Calculated properties

NbHf (space group P2₁/m) by optB86b-vdW -> unit cell volume 78.58 Å³, number of formula units Z 2, volume per atom 19.65 Å³
AuHf₅ (space group Cmmm) by r2SCAN+SOC -> conventional cell volume (Z = 2) 251.5 Å³
MoTa₄Nb (space group C2/m) by r2SCAN -> unit cell volume 211.4 Å³, number of atoms in the cell 12
Zr₂AgScO₆ (space group I4̄2m) by PET-OMat-S (machine-learned potential) -> unit cell volume 257.0 Å³, number of formula units Z 2
Al₂Au₂Zn₂Sr (space group R3̄m) by PBEsol -> unit cell volume (hexagonal axes, Z = 3) 422.7 Å³
Al₃Pd₂Ru (space group P4/mmm) by MACE-MPA-0 (machine-learned potential) -> volume of the conventional unit cell (6 atoms) 84.64 Å³
gallium orthophosphate (GaPO₄) (space group P6₂22) by PBEsol -> conventional cell volume 272.6 Å³, number of atoms in the cell 18
ordered Sn₀.₅Ge₀.₅Sb₂Se₄ (space group Cm) by PET-OMat-S (machine-learned potential) -> unit cell volume 822.2 Å³, number of atoms in the cell 28
Al₄Co₃ (space group C2/m) by PBEsol -> unit cell volume (14 atoms) 192.9 Å³
Y4N3S (space group P63/mmc) by r2SCAN -> volume of the conventional unit cell (Z = 2) 259.5 Å³
hexagonal zirconium monoxide (space group P6̄2m) by SevenNet-0 (machine-learned potential) -> cell volume V (Z = 3) 76.34 Å³
h-BN (space group P63/mmc) by vdW-DF-cx -> cell volume (4 atoms) 34.58 Å³
ZrNbRu2As2 (space group P-4m2) by PBEsol -> volume of the conventional unit cell (Z = 1) 106.4 Å³, volume per atom 17.74 Å³
Ta₄AlS₈ (space group R3m) by r2SCAN -> cell volume V (hexagonal axes) 747.6 Å³, number of atoms in the cell 39, volume per atom 19.17 Å³
Nb₃Sr₂LiO₁₀ (space group C2) by r2SCAN -> unit cell volume 428.2 Å³, number of atoms in the cell 32
KBaNbMoO6 (space group P-43m) by r2SCAN -> conventional cell volume 521.6 Å³, number of formula units Z 4